Computed values

According to SevenNet-l3i5 (machine-learned potential), Te_{Sb} in Ga4P3Sb [P1] (1 of 4 replaced) has a substitution energy of -0.50 eV.
At the r2SCAN+rVV10 level, AgH3F6 [P-1] shows a formation energy of -1.45 eV per atom.
At the r2SCAN+rVV10 with HSE06 band edges level, TiAl (101) on top of MgO (110) (rock salt structure) shows an electron barrier of 2.15 eV.
According to DFT-r2SCAN, CoB [Pnma] (wavelength: 633, thickness: 10) has a reflectance at 633 nm of 61 %, a plasmonic quality −ε1/ε2 at 633 nm of 0.08, a lightness L* of 81, a redness a* of -1, a yellowness b* of 8 and a chroma C* of 8.